DFT results

At the r2SCAN level, a (01-12)-oriented surface of Cd1 Ga2 N4 Si1 [No. 148] shows a surface energy of 0.98 J/m2. According to r²SCAN+rVV10, a (010)-oriented surface of Sc1 Se2 [No. 2] (Se-terminated, with Se and Sc beneath) has a surface energy of 0.18 J/m2. According to r2SCAN, the (110) surface of ZnAlON [Pmn21] has a surface energy of 1.73 J/m2. According to BLYP+D3(BJ), a (100)-oriented surface of Hg2 Mg3 Se5 [No. 119] (slab thickness = 6.4 Å) (remark: doubtful: it includes the strain energy of another functional's geometry) has a surface energy of 0.69 J/m2. According to r²SCAN+U, a (11-20)-oriented surface of Mo1 O6 Sc3 [No. 148] has a surface energy of 1.58 J/m2. At the PBEsol level, a (100)-oriented surface of F1 O1 Ti1 [No. 14] shows a surface energy of 0.54 J/m2. According to r2SCAN, a (11-20)-oriented surface of Ba3 C3 Ir1 N3 [No. 176] has a surface energy of 0.53 J/m2. At the r2SCAN level, a (102)-oriented surface of Pd1 Ti3 Zn2 [No. 99] shows a surface energy of 1.98 J/m2. At the r²SCAN+rVV10 level, a (10-1)-oriented surface of Hf7 O16 Ti1 [No. 1] shows a surface energy of 1.61 J/m2. According to r2SCAN, a (001)-oriented surface of Ag1 C1 Ir1 Y2 [No. 123] (terminated by half a layer of IrAg, with Y$_2$C beneath) has a surface energy of 2.03 J/m2. At the r²SCAN+rVV10 level, a (112)-oriented surface of Pb1 Se2 [No. 140] (Se-terminated, with Pb$_2$Se$_2$ beneath) shows a surface energy of 0.39 J/m2. At the r2SCAN level, a (100)-oriented surface of Al24 Er4 Pt9 [No. 2] (Al-terminated, with ErPt$_3$Al$_7$ beneath) shows a surface energy of 1.69 J/m2.